[DFT-HSE06] VCsSe2 (001) (C2/c), film 10.6 angstroms in thickness: max. atomic spin moment ms = 2.150 Bohr magnetons
[DFT (LDA)] HCrO2 (Pc): max. atomic spin moment ms = 2.620 Bohr magnetons
[DFT-HSE06] RuCsO3 (P2_1/c) (remark: not the ground state; doubtful): max. atomic spin moment ms = 0.652 Bohr magnetons
[DFT-PBEsol] V2MgO5 (Cmcm), shear strain of +2.25% between the [001] and [100] directions: max. atomic spin moment ms = 0.984 Bohr magnetons, elastic strain energy = 1.543 meV per atom, shear stress σs = 1.742 GPa
[AM05] Cd3MnMg4S4Te4 (Cm), uniaxial [010] strain of +4.5%: max. atomic spin moment ms = 4.445 Bohr magnetons
[DFT-PBEsol] MnPbC2O6 (R-3m): max. atomic spin moment ms = 4.079 Bohr magnetons
[DFT-HSE06] ReTe2Cl12 (P-1), uniaxial [001] strain of -1.2%: max. atomic spin moment ms = 2.547 Bohr magnetons
[DFT-HSE06] SmScO3 (samarium scandate) (Pnma): max. atomic spin moment ms = 4.899 Bohr magnetons